Computed values

Y₄NO₃ (Pm-3m) / SevenNet-0 (machine-learned potential) / unit cell volume 113.7 Å³ / number of atoms in the cell 8
Hf₃ZrGe₄Si₄ (C222) / PET-OMat-S (machine-learned potential) / unit cell volume 412.8 Å³ / number of atoms in the cell 24 / volume per atom 17.20 Å³
YLu₂Au₃ (P4/mmm) / rev-vdW-DF2 / volume of the unit cell 131.4 Å³ / number of atoms in the cell 6 / volume per atom 21.91 Å³
Rb₃UI₂Br₆ (C2/m) / r²SCAN+U / unit cell volume (24 atoms) 1065 Å³
NbFe₆Ge₆ (P6/mmm) / PBE / unit-cell volume 177.2 Å³ / number of formula units Z 1
AgAuSn2Sb2 (P-4m2) / AM05 / unit-cell volume (6 atoms) 152.6 Å³
MgScPtZn (F-43m) / PET-MAD-S 1.6 (machine-learned potential) / conventional cell volume 269.8 Å³ / number of formula units Z 4 / volume per atom 16.86 Å³
eta-AuSn₄ (Ccce) / LDA / unit cell volume 492.8 Å³ / number of atoms in the cell 20
AlGa₂BN₄ (Amm2) / PET-MAD-S 1.6+D3(BJ) (machine-learned potential) / unit cell volume (16 atoms) 153.3 Å³
NaSn₂As₂ (R-3m) / PBEsol / cell volume (hexagonal axes) 381.9 Å³ / number of formula units Z 3
RbHg₂ (Imma) / MACE-MPA-0 (machine-learned potential) / volume of the conventional unit cell 454.0 Å³ / number of atoms in the cell 12
Y₃AgAl (Cmcm) / r²SCAN / unit cell volume 521.6 Å³ / number of atoms in the cell 20 / volume per atom 26.08 Å³
CaYCuTe₃ (P2₁/m) / PET-OMAD-S+D3(BJ) (machine-learned potential) / unit cell volume 318.3 Å³ / number of atoms in the cell 12 / volume per atom 26.53 Å³
Au₃Ag₃Sb₂ (P-6m2) / PET-OMat-S (machine-learned potential) / cell volume V 158.8 Å³ / number of formula units Z 1
LiB₆N₄ (P-3m1) / r²SCAN / volume of the unit cell 667.3 Å³ / number of formula units Z 6
NaBaP (P4/nmm) / vdW-DF3-opt2 / cell volume V 167.9 Å³ / number of atoms in the cell 6
strontiofluorite (strontium difluoride) / PBEsol / cell volume 191.9 Å³ / number of atoms in the cell 12
Sc2IrGa6 (Cmmm) / r²SCAN / unit-cell volume 305.8 Å³ / number of atoms in the cell 18 / volume per atom 16.99 Å³
NdCrOSe₂ (C2/m) / r²SCAN / volume of the conventional unit cell (Z = 4) 371.6 Å³
Ca₃La₂Te₆ (R-3m) / r²SCAN+rVV10 / unit cell volume (hexagonal axes) 1170 Å³ / number of formula units Z 3 / volume per atom 35.45 Å³
NaBiTe2 (R-3m) / PBEsol / unit-cell volume (hexagonal axes, 12 atoms) 384.9 Å³ / volume per atom 32.07 Å³
HfTiO2S2 (Cmmm) / MACE-MPA-0 (machine-learned potential) / conventional cell volume 188.9 Å³ / number of formula units Z 2 / volume per atom 15.74 Å³
anatase-type tin(IV) oxide (I4₁/amd) / SCAN / unit-cell volume 162.6 Å³ / number of atoms in the cell 12
Mo₂Cu₃Ga₈ (I-43d) / r²SCAN / unit cell volume 1686 Å³ / number of formula units Z 8